We ran MS-PBEl on a Zr substitutional on Sc in LiSc2RuO6 (space group P21/c, no. 14) (substitution level 1/8) (remark: not the ground state) and found that its total spin moment ms of the cell is 11 μB and its maximum local spin moment is 1.980 μB.